Simulation summary

When Ba2 In7 Mg12 in #147 is calculated with DFT-r2SCAN, the energy above the hull (EAH) is 35 meV per atom, the cohesive energy is 2.21 eV atom⁻¹, the total density of states (TDOS) at E_F is 0.46 per eV per atom, the unenhanced Sommerfeld coefficient γ is 22.7 mJ/(mol K²) and the calculated density is 4.06 g cm⁻³.

When Hf2 Se10 V1 Zr2 in #12 is calculated with PBEsol+DMFT, the electronic heat capacity coefficient is 65.00 mJ/(mol K²).